Computed values

r²SCAN with HSE06 band edges predicts that germanium-site antimony in diopside-type CaMgGe2O6 has a zero phonon line (hole capture at charge 0) of 3.48 eV, a relaxation energy (hole capture at charge 0) of 1.49 eV, a mean phonon energy (hole capture at charge 0) of 60 meV, a lower bound on the Huang Rhys factor (hole capture at charge 0) of 24.9, a classical barrier to nonradiative capture (hole capture at charge 0) of 0.67 eV and an emission peak if radiative (hole capture at charge 0) of 1.99 eV. r²SCAN+rVV10 with HSE06 band edges predicts that Co on Li's site in Li3TlTiS4 (P-43m) (remark: further charges may be stable) has a zero phonon line (hole capture at charge 0) of 1.88 eV, a relaxation energy (hole capture at charge 0) of 0.28 eV, a mean phonon energy (hole capture at charge 0) of 43 meV, a lower bound on the Huang Rhys factor (hole capture at charge 0) of 6.5, a classical barrier to nonradiative capture (hole capture at charge 0) of 2.26 eV and an emission peak if radiative (hole capture at charge 0) of 1.60 eV. r²SCAN with HSE06 band edges predicts that a tantalum interstitial in M-type TbTaO4 (remark: further charges may be stable) has a zero phonon line (hole capture at charge +3) of 2.97 eV, a relaxation energy (hole capture at charge +3) of 0.89 eV, a mean phonon energy (hole capture at charge +3) of 54 meV, a lower bound on the Huang Rhys factor (hole capture at charge +3) of 16.5 and an emission peak if radiative (hole capture at charge +3) of 2.09 eV. r²SCAN with HSE06 band edges gives the chlorine vacancy in alpha-CuAlCl4 a zero phonon line (electron capture at charge 0) of 2.47 eV, a relaxation energy (electron capture at charge 0) of 0.91 eV, a mean phonon energy (electron capture at charge 0) of 35 meV, a classical barrier to nonradiative capture (electron capture at charge 0) of 0.67 eV, an emission peak if radiative (electron capture at charge 0) of 1.56 eV and an emission width at 300 K (electron capture at charge 0) of 0.55 eV. r²SCAN with HSE06 band edges predicts that the oxygen vacancy in Bi25GaO39 (P1, no. 1) (site at 0.97 0.59 0.1, multiplicity 1, Wyckoff letter a) (remark: further charges may be stable) has a zero phonon line (hole capture at charge 0) of 2.30 eV, a relaxation energy (hole capture at charge 0) of 0.87 eV, a mean phonon energy (hole capture at charge 0) of 43 meV, a lower bound on the Huang Rhys factor (hole capture at charge 0) of 20.4, a classical barrier to nonradiative capture (hole capture at charge 0) of 0.58 eV and an emission peak if radiative (hole capture at charge 0) of 1.43 eV. r²SCAN with HSE06 band edges gives Y vacancy in Y2OS2 (P21/c) (site 4e at 0.08 0.14 0.32) (remark: further charges may be stable) a zero phonon line (electron capture at charge -2) of 2.49 eV, a relaxation energy (electron capture at charge -2) of 0.66 eV, a mean phonon energy (electron capture at charge -2) of 30 meV, a lower bound on the Huang Rhys factor (electron capture at charge -2) of 21.8, a classical barrier to nonradiative capture (electron capture at charge -2) of 1.28 eV and an emission peak if radiative (electron capture at charge -2) of 1.83 eV. r²SCAN+rVV10 with HSE06 band edges gives O vacancy in Sr4As2O (I4/mmm) (remark: further charges may be stable) a zero phonon line (hole capture at charge 0) of 1.59 eV, a relaxation energy (hole capture at charge 0) of 0.26 eV, a mean phonon energy (hole capture at charge 0) of 22 meV, a lower bound on the Huang Rhys factor (hole capture at charge 0) of 11.7, a classical barrier to nonradiative capture (hole capture at charge 0) of 1.66 eV and an emission peak if radiative (hole capture at charge 0) of 1.32 eV. r²SCAN with HSE06 band edges predicts that silicon-site tungsten in sinoite (Si2ON2) has a zero phonon line (electron capture at charge +1) of 3.51 eV, a relaxation energy (electron capture at charge +1) of 0.90 eV, a mean phonon energy (electron capture at charge +1) of 108 meV, a lower bound on the Huang Rhys factor (electron capture at charge +1) of 8.3, a classical barrier to nonradiative capture (electron capture at charge +1) of 1.88 eV and an emission peak if radiative (electron capture at charge +1) of 2.61 eV. r²SCAN with HSE06 band edges predicts that boron-site beryllium in cristobalite-type BAsO4 (remark: further charges may be stable) has a zero phonon line (electron capture at charge 0) of 5.22 eV, a relaxation energy (electron capture at charge 0) of 1.31 eV, a mean phonon energy (electron capture at charge 0) of 83 meV, a lower bound on the Huang Rhys factor (electron capture at charge 0) of 15.8, a classical barrier to nonradiative capture (electron capture at charge 0) of 2.91 eV and an emission peak if radiative (electron capture at charge 0) of 3.91 eV. r²SCAN+rVV10 with HSE06 band edges predicts that gallium-site silicon in AgGaTe2 (I-42d, no. 122) (remark: further charges may be stable) has a zero phonon line (hole capture at charge -1) of 1.07 eV, a relaxation energy (hole capture at charge -1) of 0.60 eV, an emission peak if radiative (hole capture at charge -1) of 0.47 eV and an emission width at 300 K (hole capture at charge -1) of 0.42 eV. r²SCAN with HSE06 band edges gives a sodium-on-neodymium antisite in NaNdTiO4 (P4/nmm, no. 129) (remark: The perfect crystal gains by a distortion that a defect or a carrier set off in another calculation, so it is probably unstable at 0 K, and these numbers are for the undistorted form) a zero phonon line (electron capture at charge -1) of 2.98 eV, a relaxation energy (electron capture at charge -1) of 1.01 eV, a mean phonon energy (electron capture at charge -1) of 50 meV, a lower bound on the Huang Rhys factor (electron capture at charge -1) of 20.0, a classical barrier to nonradiative capture (electron capture at charge -1) of 0.97 eV and an emission peak if radiative (electron capture at charge -1) of 1.97 eV. r²SCAN with HSE06 band edges gives Mg on Li's site in Li4UO5 (I4/m) a zero phonon line (hole capture at charge 0) of 2.86 eV, a relaxation energy (hole capture at charge 0) of 0.45 eV, a mean phonon energy (hole capture at charge 0) of 88 meV, a lower bound on the Huang Rhys factor (hole capture at charge 0) of 5.1, a classical barrier to nonradiative capture (hole capture at charge 0) of 3.21 eV and an emission peak if radiative (hole capture at charge 0) of 2.41 eV. r²SCAN+rVV10 with HSE06 band edges gives the silicon vacancy in Sr2Si2Se5 (P2_1/c, no. 14) (4e Wyckoff site, (x, y, z) = (0.49, 0.02, 0.69)) (remark: further charges may be stable) a zero phonon line (hole capture at charge -1) of 1.65 eV, a relaxation energy (hole capture at charge -1) of 1.02 eV, a mean phonon energy (hole capture at charge -1) of 16 meV, a lower bound on the Huang Rhys factor (hole capture at charge -1) of 62.4, a classical barrier to nonradiative capture (hole capture at charge -1) of 0.10 eV and an emission peak if radiative (hole capture at charge -1) of 0.62 eV. r²SCAN with HSE06 band edges gives magnesium-site cobalt in spinel MgSc2Se4 (Fd-3m, no. 227) a zero phonon line (hole capture at charge -1) of 1.79 eV, a relaxation energy (hole capture at charge -1) of 0.20 eV, an emission peak if radiative (hole capture at charge -1) of 1.59 eV and an emission width at 300 K (hole capture at charge -1) of 0.24 eV. r²SCAN+rVV10 with HSE06 band edges gives hydrogen in an interstitial position in monoclinic As2Te3 a zero phonon line (electron capture at charge 0) of 0.53 eV. r²SCAN with HSE06 band edges gives the lithium vacancy in Li4GeO4 (Cmcm, no. 63) (Wyckoff position 8g (0.15, 0.27, 0.25)) (remark: further charges may be stable) a zero phonon line (electron capture at charge 0) of 4.67 eV, a relaxation energy (electron capture at charge 0) of 1.16 eV, a mean phonon energy (electron capture at charge 0) of 69 meV, a lower bound on the Huang Rhys factor (electron capture at charge 0) of 16.8, a classical barrier to nonradiative capture (electron capture at charge 0) of 2.67 eV and an emission peak if radiative (electron capture at charge 0) of 3.51 eV. r²SCAN with HSE06 band edges predicts that N on S's site in SrB2S4 (P21/c) (site 4e at 0.47 0.2 0.06) has a zero phonon line (electron capture at charge 0) of 3.04 eV, a relaxation energy (electron capture at charge 0) of 1.07 eV, a mean phonon energy (electron capture at charge 0) of 55 meV, a classical barrier to nonradiative capture (electron capture at charge 0) of 0.90 eV, an emission peak if radiative (electron capture at charge 0) of 1.97 eV and an emission width at 300 K (electron capture at charge 0) of 0.64 eV. r²SCAN with HSE06 band edges gives the oxygen vacancy in Ba2Sn3O8 (C2/m, no. 12) (crystallographic position 8j, x/a = 0.09, y/b = 0.22, z/c = 0.89) (remark: further charges may be stable) a zero phonon line (hole capture at charge 0) of 2.32 eV, a relaxation energy (hole capture at charge 0) of 1.31 eV, a mean phonon energy (hole capture at charge 0) of 37 meV, a lower bound on the Huang Rhys factor (hole capture at charge 0) of 35.0, a classical barrier to nonradiative capture (hole capture at charge 0) of 0.20 eV and an emission peak if radiative (hole capture at charge 0) of 1.01 eV. r²SCAN with HSE06 band edges predicts that F on O's site in Mg2B2O5 (P-1) (site 2i at 0.27 0.72 0.51) has a zero phonon line (hole capture at charge -1) of 4.37 eV, a relaxation energy (hole capture at charge -1) of 2.34 eV, a mean phonon energy (hole capture at charge -1) of 93 meV, a lower bound on the Huang Rhys factor (hole capture at charge -1) of 25.1, a classical barrier to nonradiative capture (hole capture at charge -1) of 0.44 eV and an emission peak if radiative (hole capture at charge -1) of 2.03 eV. r²SCAN+rVV10 with HSE06 band edges predicts that oxygen-site chlorine in dehydroxylated pyrophyllite (Al2Si4O11) (P-1, no. 2) (site at 0 0 0, multiplicity 1, Wyckoff letter a) (remark: further charges may be stable) has a zero phonon line (hole capture at charge -1) of 4.40 eV, a relaxation energy (hole capture at charge -1) of 1.90 eV, a mean phonon energy (hole capture at charge -1) of 55 meV, a lower bound on the Huang Rhys factor (hole capture at charge -1) of 34.6, a classical barrier to nonradiative capture (hole capture at charge -1) of 0.83 eV and an emission peak if radiative (hole capture at charge -1) of 2.51 eV. r²SCAN+rVV10 with HSE06 band edges gives selenium-site fluorine in CsTeSe3 (P2_1/c, no. 14) (4e Wyckoff site, (x, y, z) = (0.12, 0.6, 0.47)) (remark: further charges may be stable) a zero phonon line (electron capture at charge 0) of 0.75 eV, a relaxation energy (electron capture at charge 0) of 0.13 eV, an emission peak if radiative (electron capture at charge 0) of 0.62 eV and an emission width at 300 K (electron capture at charge 0) of 0.19 eV. r²SCAN with HSE06 band edges predicts that hydrogen in an interstitial position in CaCu2S2 (P-3m1, no. 164) has a zero phonon line (electron capture at charge 0) of 1.23 eV, a relaxation energy (electron capture at charge 0) of 0.34 eV, a mean phonon energy (electron capture at charge 0) of 49 meV, a lower bound on the Huang Rhys factor (electron capture at charge 0) of 7.0, a classical barrier to nonradiative capture (electron capture at charge 0) of 0.58 eV and an emission peak if radiative (electron capture at charge 0) of 0.89 eV. r²SCAN with HSE06 band edges predicts that tin-site chromium in TiSnO4 (I4_1md, no. 109) has a zero phonon line (electron capture at charge 0) of 1.78 eV, a relaxation energy (electron capture at charge 0) of 0.83 eV, a mean phonon energy (electron capture at charge 0) of 76 meV, a lower bound on the Huang Rhys factor (electron capture at charge 0) of 11.0, a classical barrier to nonradiative capture (electron capture at charge 0) of 0.27 eV and an emission peak if radiative (electron capture at charge 0) of 0.95 eV. r²SCAN with HSE06 band edges gives sulfur-site nitrogen in BiGa2S4 (P4/nnc, no. 126) a zero phonon line (electron capture at charge 0) of 2.51 eV, a relaxation energy (electron capture at charge 0) of 0.67 eV, a mean phonon energy (electron capture at charge 0) of 28 meV, a lower bound on the Huang Rhys factor (electron capture at charge 0) of 23.7, a classical barrier to nonradiative capture (electron capture at charge 0) of 1.27 eV and an emission peak if radiative (electron capture at charge 0) of 1.85 eV. r²SCAN+rVV10 with HSE06 band edges predicts that S on Sb's site in Sb2S3 (C2/m) (site 4i at 0.13 0 0.49) has a zero phonon line (hole capture at charge 0) of 0.81 eV, a relaxation energy (hole capture at charge 0) of 0.69 eV, a mean phonon energy (hole capture at charge 0) of 9 meV, a lower bound on the Huang Rhys factor (hole capture at charge 0) of 75.9 and a classical barrier to nonradiative capture (hole capture at charge 0) of 0.01 eV. r²SCAN with HSE06 band edges predicts that sulfur-site nitrogen in AgGaGeS4 (I-4, no. 82) has a zero phonon line (electron capture at charge 0) of 1.99 eV, a relaxation energy (electron capture at charge 0) of 0.35 eV, a mean phonon energy (electron capture at charge 0) of 44 meV and an emission peak if radiative (electron capture at charge 0) of 1.64 eV. DD-RSH-CAM gives magnesium-site hafnium in MgZn7Se8 (F-43m, no. 216) (remark: further charges may be stable) a zero phonon line (hole capture at charge +1) of 1.96 eV, a relaxation energy (hole capture at charge +1) of 0.26 eV, a mean phonon energy (hole capture at charge +1) of 29 meV, a lower bound on the Huang Rhys factor (hole capture at charge +1) of 8.7, a classical barrier to nonradiative capture (hole capture at charge +1) of 2.85 eV and an emission peak if radiative (hole capture at charge +1) of 1.71 eV. r²SCAN with HSE06 band edges predicts that Ni on Lu's site in LuBiO3 (Pnma) has a zero phonon line (hole capture at charge -3) of 2.52 eV, a relaxation energy (hole capture at charge -3) of 1.24 eV, a mean phonon energy (hole capture at charge -3) of 31 meV, a lower bound on the Huang Rhys factor (hole capture at charge -3) of 39.4 and an emission peak if radiative (hole capture at charge -3) of 1.28 eV. r²SCAN with HSE06 band edges gives the oxygen vacancy in brannerite-type CdV2O6 (C2/m, no. 12) (crystallographic site 4i, (x, y, z) = (0.33, 0, 0.87)) (remark: further charges may be stable) a zero phonon line (hole capture at charge +1) of 2.21 eV, a relaxation energy (hole capture at charge +1) of 0.46 eV, a mean phonon energy (hole capture at charge +1) of 90 meV, a lower bound on the Huang Rhys factor (hole capture at charge +1) of 5.1, a classical barrier to nonradiative capture (hole capture at charge +1) of 1.66 eV and an emission peak if radiative (hole capture at charge +1) of 1.75 eV. r²SCAN+rVV10 with HSE06 band edges predicts that the tellurium vacancy in CdZnTe2 (Cm, no. 8) (site at 0.44 0 0.79, multiplicity 2, Wyckoff letter a) has a zero phonon line (electron capture at charge +2) of 0.95 eV and a classical barrier to nonradiative capture (electron capture at charge +2) of 0.00 eV. r²SCAN with HSE06 band edges predicts that the selenium vacancy in Mg3SeS2 (Immm, no. 71) (remark: further charges may be stable) has a zero phonon line (hole capture at charge +1) of 1.85 eV, a relaxation energy (hole capture at charge +1) of 0.78 eV, a mean phonon energy (hole capture at charge +1) of 37 meV, a classical barrier to nonradiative capture (hole capture at charge +1) of 0.37 eV and an emission peak if radiative (hole capture at charge +1) of 1.07 eV. r²SCAN+rVV10 with HSE06 band edges predicts that a palladium interstitial in PdSeO3 (C2/m, no. 12) has a zero phonon line (electron capture at charge +1) of 1.13 eV, a relaxation energy (electron capture at charge +1) of 0.38 eV, a mean phonon energy (electron capture at charge +1) of 31 meV, a lower bound on the Huang Rhys factor (electron capture at charge +1) of 12.5, a classical barrier to nonradiative capture (electron capture at charge +1) of 0.36 eV and an emission peak if radiative (electron capture at charge +1) of 0.75 eV.